[r²SCAN+rVV10] O8S2Sn (C2/m): unit cell volume = 283.8 Å³, number of atoms in the cell = 22
[HISS+SOC] Ta5W3N8 (C2/m): unit cell volume = 328.3 Å³, number of formula units Z = 2, volume per atom = 10.26 Å³
[PET-OMat-S (machine-learned potential)] CoGe (Pm-3m): unit cell volume = 25.07 Å³, number of formula units Z = 1
[r2SCAN] Sc4CoAg2Ga (R-3m): unit cell volume (hexagonal axes, Z = 3) = 440.9 Å³
[HSE06] Li3N (P6/mmm): unit cell volume = 43.04 Å³, number of formula units Z = 1
[PBEsol] In3P2Sb (I-4m2): unit cell volume = 336.6 Å³, number of atoms in the cell = 12
[r2SCAN] BaCuS3Y (Cmcm): unit cell volume = 555.8 Å³, number of formula units Z = 4
[r²SCAN+D4] tetragonal CuF3K (I4/mcm): unit cell volume = 263.2 Å³, number of atoms in the cell = 20
[PET-MAD-S 1.6+D3(BJ) (machine-learned potential)] CaCl6Li2Mg (R3): unit cell volume (hexagonal axes) = 633.8 Å³, number of atoms in the cell = 30
[SevenNet-0 (machine-learned potential)] Al4CuIr2 (R-3m): unit cell volume (hexagonal axes) = 318.8 Å³, number of atoms in the cell = 21
[r2SCAN] CsNaAu2F8 (Imm2) (remark: doubtful: it relaxed to a cell whose proportions differ from the given one's by over 8%): unit cell volume = 415.6 Å³, number of atoms in the cell = 24, volume per atom = 17.32 Å³
[PET-OMAD-S (machine-learned potential)] Ir2NbTiY (I-4m2): unit cell volume = 193.7 Å³, number of formula units Z = 2, volume per atom = 19.37 Å³